Simulation summary

With PBEsol, we obtain for monoclinic Ba₃Ca₃SSe₅ in Cm, No. 8 a unit cell volume (Z = 2) of 706.0 Å³.

With r2SCAN+rVV10, we obtain for K2AuP in Cmcm a volume of the conventional unit cell of 435.7 Å³ and a number of formula units Z of 4.

Calculations on tetragonal CrN₄NbZr₂ in P4/mmm, No. 123 with r²SCAN yield a unit cell volume (Z = 1) of 89.44 Å³.

With PBEsol, we obtain for cubic Br₁₂CsPb₄Rb₃ in Im3̄m, No. 229 a unit cell volume of 1612 Å³ and a number of formula units Z of 2.